DFT results

Compound	Space group	Method	Result
Zn<sub>15</sub>Ga	P-6m2, #187	r2SCAN	cell volume V 236.2 Å³; number of formula units Z 1
Pb<sub>3</sub>HgSe<sub>2</sub>Te<sub>2</sub>	P3m1, #156	HSE12	cell volume V 321.0 Å³; number of formula units Z 1
Pb<sub>3</sub>PtS<sub>7</sub>Te	R3m, #160	HSE06	cell volume V (hexagonal axes) 975.7 Å³; number of atoms in the cell 36
In2GaSb3	Cc	r2SCAN	cell volume V 790.9 Å³; number of atoms in the cell 24
TaIr<sub>2</sub>Ga	I4/mmm, #139	r2SCAN	cell volume V 120.3 Å³; number of atoms in the cell 8
MgTiO3	R32	SevenNet-0 (machine-learned potential)	cell volume V (hexagonal axes) 314.4 Å³; number of atoms in the cell 30; volume per atom 10.48 Å³
KHf<sub>10</sub>O<sub>2</sub>N<sub>9</sub>	P-3m1, #164	r2SCAN	cell volume V 263.8 Å³; number of formula units Z 1
LiTl(CN)<sub>4</sub>	P-43m, #215	HSE06	cell volume V 248.3 Å³; number of formula units Z 1